DFT results

With r2SCAN, we obtain for BaMgIn2 [R-3m] a plasma frequency ω_p of 3.14 eV, an RMS Fermi velocity of 4.92 ×10⁵ m/s, a product of resistivity and mean free path of 26.6 ×10⁻¹⁶ Ω m², a minimum unscreened plasma frequency of 2.80 eV, a plasma frequency along the direction where it is highest of 3.30 eV and a product of resistivity and electron mean free path along the most favourable axis of 25.6 ×10⁻¹⁶ Ω m². Calculations on Nb₂Ni₃Pt₄ [C2/m, monoclinic] with r2SCAN yield a plasma frequency ω_p of 3.33 eV, an RMS Fermi velocity of 3.19 ×10⁵ m/s, a product of resistivity and mean free path of 14.9 ×10⁻¹⁶ Ω m², a minimum unscreened plasma frequency of 2.63 eV, a plasma frequency along the direction where it is highest of 3.65 eV and a product of resistivity and electron mean free path along the most favourable axis of 12.4 ×10⁻¹⁶ Ω m².